We ran r²SCAN on Ge1 O5 Sr1 Zr1 in #15 and found that its κ_lat along the highest-conductivity axis (T = 300 K, r²SCAN) is 3.07 W/(m K).
We ran r²SCAN on ringwoodite (Mg₂SiO₄) and found that its κ_lat along the highest-conductivity axis (T = 300 K, r²SCAN) is 33.37 W/(m K).